DFT results

## LaRhCo2 (R-3m)
HSE06 hybrid DFT results
volume of the unit cell (hexagonal axes): 239.8 Å³
number of formula units Z: 3

## LaTi4Pd2 (Cmmm)
r2SCAN meta-GGA results
volume of the unit cell (Z = 2): 275.1 Å³
volume per atom: 19.65 Å³